Simulation summary

formula	space group	theory	remark	conventional cell volume (2 atoms) [Å³]
HfMn	Pm-3m	AM05	doubtful: the cell isn't fully relaxed	30.46